DFT results

[SG4] trigonal Ti5VC3N3 (P3m1): unit cell volume = 112.8 Å³, number of formula units Z = 1, volume per atom = 9.403 Å³
[PBE] orthorhombic PdGe (Pmma): unit cell volume = 72.88 Å³, number of formula units Z = 2
[HSE06] hexagonal ZrAuGa (P63mc): cell volume = 111.2 Å³, number of atoms in the cell = 6
[rSCAN] rhombohedral CdMnSe2 (R3m) (remark: not the ground state): unit cell volume (hexagonal axes) = 327.1 Å³, number of formula units Z = 3
[r²SCAN+U] trigonal FeRhF6 (P-31c): unit-cell volume = 190.1 Å³, number of formula units Z = 2, volume per atom = 11.88 Å³
[HSE06] trigonal KFeAlH6 (P312): volume of the unit cell = 94.25 Å³, number of atoms in the cell = 9, volume per atom = 10.47 Å³
[r2SCAN] SnPb3Cl8 (Cm): unit cell volume = 714.9 Å³, number of atoms in the cell = 24
[SCAN+rVV10] trigonal PbSi3CGe3 (P3m1): cell volume V (8 atoms) = 162.3 Å³, volume per atom = 20.28 Å³
[HSE06] cubic Hf4Zr4Mo3WIr4 (P-43m): unit-cell volume = 281.5 Å³, number of atoms in the cell = 16
[HSE06] LaSbSiO6 (P6322): unit-cell volume = 225.5 Å³, number of formula units Z = 2
[PET-MAD-S 1.6 (machine-learned potential)] hexagonal Cs4RbKSb2 (P-6m2): volume of the conventional unit cell = 421.2 Å³, number of formula units Z = 1
[PET-OMat-S (machine-learned potential)] orthorhombic Cu2O (Cmcm): unit cell volume (12 atoms) = 161.3 Å³